DFT results

[DFT (LDA)] monoclinic V2CAs2 (C2/m): D(E) averaged from about 0.4 eV below to about 0.4 eV above E_F = 0.610 states/eV per atom
[r2SCAN+rVV10] Ti2NbCo2Al3 (Pmm2): D(E) averaged from about 0.4 eV below to about 0.4 eV above E_F = 0.665 states/eV per atom, spin polarization near E_F = 20.22 %, maximum site-projected spin moment = 1.277 μ_B